{"formula": "Ta5Nb4Au", "sg": "P4/mmm", "xc": "DFT (r2SCAN)", "E_hull [meV/atom]": 48, "atomization energy per atom [eV/atom]": 6.91, "DOS(E_F) [per eV per atom]": 0.99, "bare linear specific-heat coefficient γ_b [mJ/(mol K²)]": 23.4, "D_calc [g/cm3]": 13.63, "DFT+SOC formation energy [eV/atom]": -0.031}
{"formula": "YFe4Ga", "sg": "F-43m, #216", "xc": "DFT (r2SCAN)", "E_hull [meV/atom]": 252, "atomization energy per atom [eV/atom]": 4.27, "DOS(E_F) [per eV per atom]": 0.67, "bare linear specific-heat coefficient γ_b [mJ/(mol K²)]": 9.42, "D_calc [g/cm3]": 7.02}
{"formula": "SrPtCuAl5", "sg": "Imm2, #44", "xc": "DFT (r2SCAN)", "E_hull [meV/atom]": 9, "atomization energy per atom [eV/atom]": 4.27, "DOS(E_F) [per eV per atom]": 0.26, "bare linear specific-heat coefficient γ_b [mJ/(mol K²)]": 4.88, "D_calc [g/cm3]": 5.43, "DFT+SOC formation energy [eV/atom]": -0.597}
{"formula": "YMgSn", "sg": "Pnma, #62", "xc": "DFT (r2SCAN)", "E_hull [meV/atom]": 41, "atomization energy per atom [eV/atom]": 3.67, "DOS(E_F) [per eV per atom]": 0.46, "bare linear specific-heat coefficient γ_b [mJ/(mol K²)]": 3.27, "D_calc [g/cm3]": 5.06, "DFT+SOC formation energy [eV/atom]": -0.638}